First-principles data

Within SevenNet-l3i5 (machine-learned potential), NbCo2NiSi2 [Pmn21] is found to have a volume of the unit cell (Z = 2) of 148.1 Å³.